Calculations on Na8BaSr3 (P3m1, No. 156) with r2SCAN yield a shortest Na–Na distance of 3.53 angstrom, a shortest Na–Sr bond length of 4.14 angstrom and a shortest Na–Ba bond length of 4.25 angstrom. Calculations on La4AgCu6S10 (P-1, No. 2) with r2SCAN yield a shortest Cu–S bond length of 2.25 angstrom, a shortest Ag–S bond length of 2.68 angstrom and a shortest La–S bond length of 2.87 angstrom. Calculations on Y3Pt2Si2 (Cmcm, No. 63) with r2SCAN yield a shortest Pt–Si bond length of 2.46 angstrom and a shortest Y–Pt bond length of 2.95 angstrom. With r2SCAN+rVV10, we obtain for Rb3LaHo2Se6 (C2/m, No. 12) a shortest Ho–Se bond length of 2.88 angstrom, a shortest La–Se bond length of 3.00 angstrom and a shortest Rb–Se bond length of 3.35 angstrom. With r2SCAN+U+rVV10, we obtain for RbCuCl3 (C2/c, No. 15) a shortest Cu–Cl bond length of 2.29 angstrom and a shortest Rb–Cl bond length of 3.34 angstrom. With r2SCAN, we obtain for Ni5P2 (P63cm, No. 185) a shortest Ni–P bond length of 2.16 angstrom. With r2SCAN, we obtain for NiPSe (P21/c, No. 14) a shortest Ni–P bond length of 2.27 angstrom and a shortest P–Se bond length of 2.33 angstrom. With r2SCAN+rVV10, we obtain for FrBi2Cl7 (Cmmm, No. 65) a shortest Bi–Cl bond length of 2.71 angstrom and a shortest Fr–Cl bond length of 3.69 angstrom. Calculations on TlSbSeS (P-1, No. 2) with r2SCAN+rVV10 yield a shortest Sb–S bond length of 2.47 angstrom, a shortest Sb–Se bond length of 2.58 angstrom and a shortest Tl–S bond length of 3.08 angstrom. Calculations on Sc4RhPt5 (C2/m, No. 12) with r2SCAN yield a shortest Sc–Pt bond length of 2.68 angstrom and a shortest Sc–Rh bond length of 2.71 angstrom. Calculations on LaRuRhGa2 (I-4m2) with r2SCAN yield a shortest Rh–Ga bond length of 2.47 angstrom, a shortest Ru–Ga bond length of 2.47 angstrom and a shortest La–Ru bond length of 3.27 angstrom. Calculations on TiPdCu (Pnma) with r2SCAN yield a shortest Cu–Cu distance of 2.51 angstrom and a shortest Ti–Pd bond length of 2.60 angstrom.